1. rocksalt yttrium monoarsenide: r2SCAN+rVV10 bulk modulus 84 GPa
2. Sc2MgIr2 (Immm, no. 71): DFT-r2SCAN bulk modulus 128 GPa
3. Ag2BiS3 (P-1): DFT-r2SCAN bulk modulus 42 GPa
4. NbNiGe2 (P4/nmm): DFT-r2SCAN bulk modulus 164 GPa
5. scandium sesquitelluride (Sc2Te3) (R-3, no. 148): r2SCAN+rVV10 bulk modulus 42 GPa
6. ScMoB4 (Immm, no. 71): DFT-r2SCAN bulk modulus 256 GPa
7. SrNiSn (C2/m, no. 12): DFT-r2SCAN bulk modulus 41 GPa
8. Hg-1201 (Ba2CuHgO4) (P4/mmm, no. 123): DFT-r2SCAN bulk modulus 72 GPa [experiment: Ba2CuHgO4 (Hg-1201, P4/mmm): bulk modulus = 69.4 GPa (optimally doped)]